ZnPt3Hf2 (P4mm) / r²SCAN (remark: metallic, and in good metals electrons carry most of the heat) / Pugh's ratio B/G 2.70 / P-wave velocity VP 4.10 km s⁻¹ / transverse wave speed cT 2.04 km s⁻¹ / average sound velocity 2.29 km s⁻¹ / Debye temp. 265 K / minimal lattice thermal conductivity (k_min) 0.69 W m⁻¹ K⁻¹
cinnabar HgTe, +2% (11-20) biaxial strain / optB88-vdW / theoretical Eg^dir 0.584 eV [experiment: unstrained HgTe (F-43m): band gap 0.0 eV (300 K)]
BeZnGe2N4 (Pc) / HSE06 / volume 10 A^3/atom
hexagonal ZnO(11-20) contacted by orthorhombic Ni2Ge(001) / r²SCAN+rVV10 with HSE06 band edges (remark: this method failed a lab check: a barrier's change between two metals on one substrate) / n-type barrier height 0.114 eV / p-type barrier height 2.41 eV
WV2Ti (Fm-3m) / r²SCAN / Ti 3d partial density of states at the Fermi level per eV per Ti atom 0.74 / V 3d partial density of states at the Fermi level per eV per V atom 1.02 / W 5d partial density of states at the Fermi level per eV per W atom 0.30
AlLa3O6 (Cmc2_1) / r²SCAN / most intense Raman peak 360 cm-1 / percentage of the total Raman spectral area in the strongest line 12 / scattering efficiency of the strongest Raman line 43 ×10⁻⁹ per cm per sr / Raman efficiency (total) 350 ×10⁻⁹ per cm per sr / mean ε∞ 3.89
Sn4Pd2Ce (Cmcm) / r²SCAN / theoretical band-gap energy 0.0 eV
Cd2MnLa2P4 (P2_1/m) / r²SCAN / largest atom-resolved magnetic moment 3.92 Bohr magnetons / saturation magnetization 0.00 T / absolute spin polarisation at the Fermi level 95 % / magnetic energy difference ΔE = E_other − EFM (lowest-energy other order) -175 meV per magnetic atom
tetragonal PrSF(001) covered by tetragonal Ba2OTe(001) / r²SCAN+rVV10 / ideal work of separation 0.323 J/m² / d_min (film–substrate) 3.29 Å / interface dipole barrier -0.526 eV
Cs3NaPt2(CN)8·3H2O (11-1) surface (C2/c), H termination above N2H, from the bulk band edges / HSE06 / surface electron affinity 3.6 eV
AuMgSr2 (P4/mmm) / r²SCAN / a-axis lattice constant 3.849 Å / unit-cell parameter c 8.622 Å / density 5.154 g/cm^3 / mean nearest-neighbour distance 3.385 Å / shortest interatomic contact 3.290 Å
Cu3As4O6F6 (Cm) / r²SCAN / formation energy relative to the convex hull 48 meV atom⁻¹ / E_coh per atom 3.89 eV/atom / density 4.72 g/cm^3
Ga2CoZr (I4mm) / r²SCAN (remark: the magnetic order is undecided) / magnetization M 0.0 μ_B/atom
ZnAg5Sr6 (Cmmm) / r²SCAN / density of electronic states at εF 0.84 per eV per atom
half-Heusler SnAuSc (F-43m) / r²SCAN with spin–orbit coupling (remark: The undoped crystal's own electrons and holes change the coefficient by 10 μV/K or more up to 10¹⁹ per cm³ at 300 K, up to 10²⁰ at 600 K and up to 10²⁰ at 900 K, and the second set's often at heavier doping and lower temperature too. Those values, of which some even have their sign reversed, hang on the gap, and on giving electrons and holes the same relaxation time. r2SCAN usually makes a gap too narrow. HSE06 gives these bands a gap of 0.17 eV) / thermopower S (undoped, T = 300 K) -22 μV/K / thermopower S (undoped, T = 600 K) -26 μV/K / thermopower S (undoped, T = 900 K) -27 μV/K
NiAgF6 (P2_1/c), 300 K / r²SCAN+U / a-axis phonon thermal conductivity κph 6.8 W m⁻¹ K⁻¹ / lattice contribution to the b-axis thermal conductivity 7.8 W m⁻¹ K⁻¹ / lattice thermal conductivity κl in the c direction 6.8 W m⁻¹ K⁻¹
NiBe2Yb2Si2O10 (P2_1/c) / HSE06 / theoretical band-gap energy 3.7 eV
Pd3Cu2Au3 (Immm) / r²SCAN / resistivity–mean free path product along the worst axis 18.6 ×10⁻¹⁶ Ω m²
SnIn3Sr3 (C2/m) / r²SCAN / In 5s electron count per atom (filled states) 1.4 / In 5s-band center vs. EF (occupied states) -5.33 eV / In 5p electron count per atom (filled states) 2.7 / In 5p-band center vs. EF (occupied states) -1.76 eV / Sn 5s electron count per atom (filled states) 1.4 / Sn 5s-band center vs. EF (occupied states) -7.68 eV
CuLa3Ge (C2/m) / r²SCAN / bulk modulus under hydrostatic loading 39.3 GPa
Ba3PtS2 (Immm) / r²SCAN and r²SCAN+rVV10 / optical dielectric constant 5.79 / ionic dielectric constant 8.43 / refractive index (RI) 2.41 / birefringence 0.065 / reflectance R (hν < Eg) 0.170 / electronic polarizability 28.5 Å³ per formula unit
Cr2SmSi2 (I4/mmm) / PBEsol+DMFT / long-time d-shell moment in the paramagnet (maximum over sites) 1.054 Bohr magnetons / largest instantaneous d-shell moment m_inst 2.251 Bohr magnetons / quasiparticle mass enhancement 1/Z 2.068
HfBa2As3 (Cmcm) / r²SCAN+rVV10 / real relative permittivity (n² − k²) at 633 nm 9.1 / ε2 at 633 nm 6.3
PdTlH2Cl8 (P-1) / r²SCAN+rVV10 / principal EFG component Vzz at the Tl site -20.6 ×10²¹ V/m² / asymmetry parameter of the electric field gradient at Tl 0.90 / principal EFG component Vzz at the H site 1.04 ×10²¹ V/m² / asymmetry parameter of the electric field gradient at H 0.15 / absolute value of the nuclear quadrupole coupling constant of hydrogen 0.072 MHz / H NQR frequency ν_NQR (highest line) 0.056 MHz
RuCoYGe2 (100) surface (I-4m2), 8.1 Å thin film / MACE-MPA-0 (machine-learned potential) / surface energy per unit area 1.6 J/m²
Ti5CsTe8 (C2/m) / r²SCAN+rVV10 / volume 28 A^3/atom
Ba2MgB6O12 (R-3), neutral B vacancy, B-rich / r²SCAN / unrelaxed E_form 10.87 eV / ΔM_tot 1 Bohr magnetons
CaRu4B4 (P42/n) / r²SCAN / stiffness matrix element C11 288 GPa / stiffness matrix element C12 174 GPa / stiffness matrix element C13 185 GPa / stiffness matrix element C33 416 GPa / stiffness matrix element C44 105 GPa / stiffness matrix element C66 81.7 GPa
PdNaCsH2 (I4mm) / PET-MAD-S 1.6 (machine-learned potential) / formation energy -0.2 eV/atom
amorphous La56Sr19Zr17Ti8 oxide / r²SCAN+rVV10 (remark: a learned potential made the glass; this method failed its lab check; its conductivities tend to be low) / AF thermal conductivity at 100 K 0.430 W m⁻¹ K⁻¹ / AF thermal conductivity at 150 K 0.563 W m⁻¹ K⁻¹ / AF thermal conductivity at 200 K 0.650 W m⁻¹ K⁻¹ / AF thermal conductivity at 250 K 0.707 W m⁻¹ K⁻¹ / AF thermal conductivity at 400 K 0.791 W m⁻¹ K⁻¹ / AF thermal conductivity at 500 K 0.815 W m⁻¹ K⁻¹
AmAt2·2H2O (C2/c) / r²SCAN / magnetization M 0.8 μ_B/atom
Sn2Pd6Sb (P-62m) / r²SCAN / B0 139 GPa